DFT results

We ran PBE on trigonal Al6PAs3Sb2 in P3m1, No. 156 and found that its conventional cell volume (12 atoms) is 239.3 Å³.